crystal  space group  method  calculated absorber band gap in the cell [eV]
Hg2CdS3  Cc  HSE06, with r2SCAN's spin-orbit correction  0.90